InRu5Si4 (P4/mmm) by r2SCAN -> E above hull 5 meV atom⁻¹, cohesive energy E_c 5.81 eV per atom, electronic DOS g(E_F) 0.20 per eV per atom, unrenormalized Sommerfeld coefficient γ_0 4.8 mJ/(mol K²), density 9.22 g/cm³
Tb3Tl5 (Cmcm) by r2SCAN (remark: 4f levels left out) -> E above hull 0.0 meV atom⁻¹, electronic DOS g(E_F) 0.48 per eV per atom, unrenormalized Sommerfeld coefficient γ_0 9.04 mJ/(mol K²), density 11.68 g/cm³, ΔE_f with SOC -0.473 eV per atom
InSb3Te4Y8 (R-3m) by r2SCAN+rVV10 -> E above hull 12 meV atom⁻¹, cohesive energy E_c 4.91 eV per atom, electronic DOS g(E_F) 0.30 per eV per atom, unrenormalized Sommerfeld coefficient γ_0 11.2 mJ/(mol K²), density 5.99 g/cm³, ΔE_f with SOC -1.417 eV per atom
AlCu4GaTi2 (P4/mmm) by r2SCAN -> E above hull 9 meV atom⁻¹, cohesive energy E_c 4.22 eV per atom, electronic DOS g(E_F) 0.39 per eV per atom, unrenormalized Sommerfeld coefficient γ_0 7.44 mJ/(mol K²), density 6.96 g/cm³
L12 TiCo3 (Pm-3m), +2.4% uniaxial strain along [111], other dimensions held by PBEsol+DMFT -> Sommerfeld coefficient 25.032 mJ/(mol K²)
AlNb2O8Sc (P2) by r2SCAN -> average linear thermal expansion coefficient at room temperature 4.746 ×10⁻⁶ K⁻¹, mode-averaged Grüneisen parameter at room temperature 1.038, C_p(300 K) 217.9 J/(mol K), S at 298.15 K 185.4 J/(mol K)
AgAl3Ni2 (P4/mmm) by r2SCAN -> E above hull 73 meV atom⁻¹, cohesive energy E_c 4.29 eV per atom, electronic DOS g(E_F) 0.30 per eV per atom, unrenormalized Sommerfeld coefficient γ_0 4.32 mJ/(mol K²), density 6.42 g/cm³
Gd4O12Zr3 (P-1) by r2SCAN -> lattice vibrational entropy at 50 K 25 J/(mol K), lattice vibrational entropy at 100 K 97 J/(mol K), lattice vibrational entropy at 200 K 256 J/(mol K), lattice vibrational entropy at 298 K 393 J/(mol K), lattice vibrational entropy at 600 K 686 J/(mol K), lattice vibrational entropy at 1000 K 918 J/(mol K)
Ag12CuIn3 (P4/mmm) by r2SCAN -> E above hull 35 meV atom⁻¹, cohesive energy E_c 2.85 eV per atom, electronic DOS g(E_F) 0.26 per eV per atom, unrenormalized Sommerfeld coefficient γ_0 9.9 mJ/(mol K²), density 9.96 g/cm³
Sr2Ni5Zn5 (Pmmm) by r2SCAN -> E above hull 35 meV atom⁻¹, cohesive energy E_c 3.05 eV per atom, electronic DOS g(E_F) 0.44 per eV per atom, unrenormalized Sommerfeld coefficient γ_0 12.4 mJ/(mol K²), density 6.99 g/cm³
Ta4MoAs4 (I4/m) by r2SCAN -> E above hull 0.0 meV atom⁻¹, cohesive energy E_c 6.01 eV per atom, electronic DOS g(E_F) 0.30 per eV per atom, unrenormalized Sommerfeld coefficient γ_0 6.39 mJ/(mol K²), density 11.32 g/cm³, ΔE_f with SOC -0.581 eV per atom
CrReAl (I4mm) by r2SCAN -> E above hull 79 meV atom⁻¹, cohesive energy E_c 5.04 eV per atom, electronic DOS g(E_F) 0.41 per eV per atom, unrenormalized Sommerfeld coefficient γ_0 2.88 mJ/(mol K²), density 11.03 g/cm³, ΔE_f with SOC -0.146 eV per atom